[hybrid DFT (HSE06)] BaCl₈Fe₂Rb (C2/m): max abs(m) in Fe atomic spheres = 3.75 μ_B, max abs(m) in Cl atomic spheres = 0.11 μ_B
[hybrid DFT (HSE06)] serpentine Ge₂H₄Ni₃O₉ (P31m): max abs(m) in Ni atomic spheres = 1.72 μ_B
[hybrid DFT (HSE06)] Cl₉GeMn₂Tl₃ (P3̄m1): max abs(m) in Mn atomic spheres = 4.43 μ_B
[hybrid DFT (HSE06)] FeHfO₆Tl₂ (R3): max abs(m) in Fe atomic spheres = 4.01 μ_B, max abs(m) in Tl atomic spheres = 0.17 μ_B
[hybrid DFT (HSE06)] Cl₁₂Sc₇ (R3): max abs(m) in Sc atomic spheres = 0.51 μ_B
[hybrid DFT (HSE06)] Cl₆LiNaSb (P3̄1c): max abs(m) in Sb atomic spheres = 0.19 μ_B, max abs(m) in Cl atomic spheres = 0.11 μ_B
[hybrid DFT (HSE06)] FeLi₂O₂ (C2/m): max abs(m) in Fe atomic spheres = 3.38 μ_B, max abs(m) in O atomic spheres = 0.12 μ_B
[hybrid DFT (HSE06)] francisite-type BiCu₃IO₈Se₂: max abs(m) in Cu atomic spheres = 0.75 μ_B, max abs(m) in O atomic spheres = 0.20 μ_B
[hybrid DFT (HSE06)] F₃O₃V₂ (P1): max abs(m) in V atomic spheres = 0.75 μ_B, max abs(m) in O atomic spheres = 0.13 μ_B
[hybrid DFT (HSE06)] Ba₂Fe₃LaO₉ (P3̄m1): max abs(m) in Fe atomic spheres = 3.84 μ_B
[hybrid DFT (HSE06)] Br₂Mn (P3̄m1): max abs(m) in Mn atomic spheres = 4.57 μ_B [lab value: ordered moment 5 μB (trigonal, for Mn, 1.35 K)]
[hybrid DFT (HSE06)] KCoTiO4 (I-4): max abs(m) in Co atomic spheres = 2.92 μ_B, max abs(m) in O atomic spheres = 0.15 μ_B